Simulation summary

* Ba₂MgIn₃Ge₄ (P-4m2): DFT (r2SCAN) energy above the convex hull 54 meV per atom, E_coh 3.28 eV atom⁻¹, density of states at the Fermi level 0.26 per eV per atom, band value of the electronic specific heat coefficient 6.0 mJ/(mol K²), ρ 5.84 g/cm3